- SiF4 (I-43m): r²SCAN+D3(BJ) (remark: without LO-TO splitting) ω_max(Γ) 980 1/cm
- Au5PtRuFe (Pmm2): GGA-PBEsol (remark: without LO-TO splitting) ω_max(Γ) 195 1/cm
- UCoBa2O6 (Fm-3m): r²SCAN+U (remark: has imaginary modes; without LO-TO splitting) ω_max(Γ) 734 1/cm
- V2CrAlO8 (P-1): r²SCAN+U (remark: without LO-TO splitting) ω_max(Γ) 959 1/cm
- GaGeSbSe4 (R3m), on the lattice of ScGeSbSe4: r²SCAN+rVV10 (remark: without LO-TO splitting) ω_max(Γ) 235 1/cm
- AgPd5S (P4/mmm): HSE06 hybrid DFT (remark: without LO-TO splitting) ω_max(Γ) 271 1/cm
- D022 Ni3V: HSEsol (remark: without LO-TO splitting) ω_max(Γ) 296 1/cm
- CuMg14CoO16 (Pmmm): r²SCAN+U (remark: has imaginary modes; without LO-TO splitting) ω_max(Γ) 632 1/cm